First-principles data

| crystal | space group | functional | result |
|---|---|---|---|
| CaCuZn | Imm2, No. 44 | DFT-r2SCAN | Bader volume averaged over Ca sites 14.3 Å3; Bader volume averaged over Cu sites 21.8 Å3; Bader volume averaged over Zn sites 22.1 Å3 |
| Sc4AlN3 | P63/mmc, No. 194 | DFT-r2SCAN | Bader volume averaged over Sc sites 9.7 Å3; Bader volume averaged over Al sites 28.4 Å3; Bader volume averaged over N sites 14.2 Å3 |
| TaSn2 | Fddd, No. 70 | DFT-r2SCAN | Bader volume averaged over Ta sites 17.4 Å3; Bader volume averaged over Sn sites 24.8 Å3 |
| Zr4GeC3 | P63/mmc, No. 194 | DFT-r2SCAN | Bader volume averaged over Zr sites 12.5 Å3; Bader volume averaged over Ge sites 24.6 Å3; Bader volume averaged over C sites 14.8 Å3 |
| R-phase TiNi | P-3, No. 147 | DFT-r2SCAN | Bader volume averaged over Ti sites 10.2 Å3; Bader volume averaged over Ni sites 16.4 Å3 |
| WNi4Pt3 | C2/m, No. 12 | DFT-r2SCAN | Bader volume averaged over W sites 13.0 Å3; Bader volume averaged over Ni sites 10.2 Å3; Bader volume averaged over Pt sites 16.5 Å3 |
| Cs2Tl3InI6 | C2/m, No. 12 | r²SCAN+rVV10 | Bader volume averaged over Cs sites 40.5 Å3; Bader volume averaged over Tl sites 34.9 Å3; Bader volume averaged over In sites 35.3 Å3; Bader volume averaged over I sites 54.9 Å3 |
| CaBiRuO6 | P-31c, No. 163 | DFT-r2SCAN | Bader volume averaged over Ca sites 12.4 Å3; Bader volume averaged over Bi sites 13.4 Å3; Bader volume averaged over Ru sites 9.8 Å3; Bader volume averaged over O sites 14.6 Å3 |
| Nb2NiB3 | Fmmm, No. 69 | DFT-r2SCAN | Bader volume averaged over Nb sites 11.8 Å3; Bader volume averaged over Ni sites 11.7 Å3; Bader volume averaged over B sites 8.9 Å3 |
| MgHgO2 | C2/c, No. 15 | DFT-r2SCAN | Bader volume averaged over Mg sites 4.8 Å3; Bader volume averaged over Hg sites 19.1 Å3; Bader volume averaged over O sites 14.1 Å3 |
| MgPdAl2 | Pnma, No. 62 | DFT-r2SCAN | Bader volume averaged over Mg sites 6.4 Å3; Bader volume averaged over Pd sites 35.6 Å3; Bader volume averaged over Al sites 13.2 Å3 |
| Ca2Pt2InGa3 | Cm, No. 8 | DFT-r2SCAN | Bader volume averaged over Ca sites 13.6 Å3; Bader volume averaged over Pt sites 26.4 Å3; Bader volume averaged over In sites 23.4 Å3; Bader volume averaged over Ga sites 18.8 Å3 |
| CaPdF5 | C2/c | DFT-r2SCAN | Bader volume averaged over Ca sites 12.0 Å3; Bader volume averaged over Pd sites 12.4 Å3; Bader volume averaged over F sites 16.1 Å3 |
| MgRhBi2 | P-3m1, No. 164 | DFT-r2SCAN | Bader volume averaged over Mg sites 7.1 Å3; Bader volume averaged over Rh sites 22.7 Å3; Bader volume averaged over Bi sites 33.0 Å3 |
| Ti4Mn3Rh | Pmmm, No. 47 | DFT-r2SCAN | Bader volume averaged over Ti sites 10.0 Å3; Bader volume averaged over Mn sites 16.4 Å3; Bader volume averaged over Rh sites 20.5 Å3 |
| C14 HfFe2 | - | DFT-r2SCAN | Bader volume averaged over Hf sites 14.4 Å3; Bader volume averaged over Fe sites 14.6 Å3 |